r2SCAN+D3(BJ) predicts that Ga1 Se1 [C2/m, no. 12] has a conventional cell volume of 201.0 Å³, a number of formula units Z of 4 and a volume per atom of 25.13 Å³. r2SCAN+U predicts that Fe1 Na2 O3 [Fdd2, no. 43] has a unit cell volume of 1017 Å³ and a number of atoms in the cell of 96. DFT (r2SCAN) gives Au12 Cu1 Mg3 [P4/mmm, no. 123] a unit cell volume of 271.8 Å³ and a number of formula units Z of 1. PBE+D3(BJ) predicts that Hf2 Mo1 Se8 W1 [Pmm2, no. 25] has a volume of the unit cell of 259.8 Å³ and a number of formula units Z of 1. r2SCAN+rVV10 gives K3Mg2Cl7 [I4/mmm] a unit cell volume (24 atoms) of 611.0 Å³ and a volume per atom of 25.46 Å³. DFT (r2SCAN) gives Ga1 In1 O3 [Cm, no. 8] a unit cell volume (20 atoms) of 238.7 Å³. PET-OMat-S (machine-learned potential) gives CuGeP2 [I-42d] a cell volume V of 305.4 Å³, a number of atoms in the cell of 16 and a volume per atom of 19.09 Å³. DFT (LDA) gives As1 Ga3 P2 [Imm2, no. 44] a unit cell volume (Z = 2) of 249.4 Å³.